Formula  Space group  System  Theory  Remark  Result  experimental value
Pb₅SrTe₆  #12  -  DD-RSH-CAM  -  calculated smallest direct gap 1.411 eV  -
In₂Sr₂BaO₆  #139  -  DFT (r2SCAN)  -  r2SCAN gap without the coupling 1.34 eV  -
TaCs₂Br₄F₂  #12  -  r2SCAN+rVV10  -  mean Bader charge (Cs) 0.87 e; mean Bader charge (Ta) 2.35 e; mean Bader charge (Br) -0.66 e; mean Bader charge (F) -0.73 e  -
Ga₄Rh₂Zr₃  #174  -  r2SCAN+SOC  -  calculated band gap 0.0 eV  -
PbRe2O8  P31m  -  DFT (r2SCAN)  -  electrons per atom (filled shells, O 2p) 4.7; band centre from the valence band top (filled shells, O 2p) -2.22 eV  -
Co₅Fe(010) surface  #65  -  DFT (r2SCAN)  -  surface energy 2.6 J/m²  -
FrBiO3  R-3  -  DFT (r2SCAN)  -  field gradient Vzz (O) 9.92 ×10²¹ V/m²; field gradient's asymmetry (O) 0.97; quadrupole coupling size (O) 6.14 MHz; highest NQR line (O) 1.63 MHz  -
RhGe2  Fm-3m  on the lattice of RhSn2  DFT (r2SCAN)  -  lowest optical phonon at the zone centre (negative if imaginary) 65.29 cm⁻¹  -
Bi₂In₈Au  #12  -  DFT (r2SCAN)  -  colour CIELAB (L*) 89; colour CIELAB (a*) 1; colour CIELAB (b*) 1; colour CIELAB (C*) 1  -
La₄As₂N₂Se  #12  -  r2SCAN+rVV10  -  interband ε2 (3 eV) 6.8; interband ε2 (5 eV) 7.8  -
ZnGd₃O  #221  -  DFT (r2SCAN)  -  electrons per atom (filled shells, O 2p) 4.8; band centre from the Fermi level (filled shells, O 2p) -6.27 eV  -
amorphous Mo₄₄B₄₀Ti₁₀W₆  -  -  DFT (r2SCAN)  a learned potential made the glass  harmonic heat capacity (500 K) 0.363 J/(g K); harmonic heat capacity (600 K) 0.374 J/(g K)  -
largely disordered Hf3Au on amorphous Al2O3 with 7 O/nm² between them  -  -  r2SCAN with HSE06 band edges  a learned potential made the glass; doubtful  hole barrier 4.815 eV  -
defect chalcopyrite Al₂CdTe₄  -  aluminum-on-cadmium antisite, in the growth limit that most favours this defect  r2SCAN+rVV10 with HSE06 band edges  -  formation energy with Fermi level at valence band top (charge +1) -1.21 eV; formation energy with Fermi level at valence band top (charge 0) 1.16 eV; formation energy with Fermi level at valence band top (charge -1) 3.24 eV  -
orthorhombic bismuth tungsten oxide  #29  at the r2SCAN geometry  LAK  -  calculated least direct gap 2.68 eV  -
SnSc(010) surface  #63  -  DFT (r2SCAN)  on (010), next to Sc and Sn  energy of H2's fragments side by side in r2SCAN 0.28 eV  -
moganite (silicon(IV) oxide)  -  -  DFT (r2SCAN)  -  lowest optical phonon at the zone centre (negative if imaginary) 63.10 cm⁻¹; mean electronic relative permittivity 2.375; long-wavelength refractive index (mean over directions) 1.541  SiO2 (amorphous, fused silica): refractive index 1.459 (fiber); SiO2 (α-quartz, P3121): electronic permittivity 2.4
AlRuMnTi(110) surface  #216  slab thickness = 6.3 Å  DFT-PBEsol  -  mean distance to the nearest neighbour 2.498 Å; distance between the film's outermost nuclei 4.378 Å; shortest distance between two atoms 2.417 Å  -
Ba₂P₇Br  #11  -  r2SCAN+rVV10  -  volume 26 Å³ per atom  -
YPt2Si2  P4/nmm  -  DFT (r2SCAN)  -  mean phonon frequency (Y) 130 cm-1; mean phonon frequency (Pt) 104 cm-1; mean phonon frequency (Si) 309 cm-1  -
Cu₄Pt₄Mn  #139  -  DFT (r2SCAN)  -  interband ε2 (3 eV) 14; interband ε2 (5 eV) 5.8  -
Er₂SbO₂  #139  -  DFT (r2SCAN)  -  formation energy -2.9 eV per atom  -
Ga₂Co₆Zr₃  #229  -  DFT (r2SCAN)  -  states at the Fermi level 0.87 per eV per atom  -
CsCl-type PdLi  #221  -  DFT (r2SCAN)  -  calculated band gap 0.0 eV  -